According to r²SCAN+rVV10, the (010) surface of TlBiO3 [Pca21] has a surface ionization energy of 4.92 eV.

At the r²SCAN level, a (210)-oriented orthorhombic ordered Cd₀.₇₅Zn₀.₂₅O surface [Pmn2₁] shows a surface ionization energy of 5.67 eV.

According to HSE, a (110)-oriented monoclinic MgSnAsP surface [Cc] (top layer half a plane of As, then Mg, from the bulk band edges) has a surface ionization energy of 5.13 eV.

At the HSE level, the (0001) surface of Cu3Ta7O19 [P63/m] (ending in half a plane of O over O, from the bulk band edges) shows a surface ionization energy of 8.65 eV.